Cl1 Ho1 In2 O4 in P4/mmm | SevenNet-0 (machine-learned potential) | lowest optical phonon at the zone centre (negative if imaginary) -116.8 cm⁻¹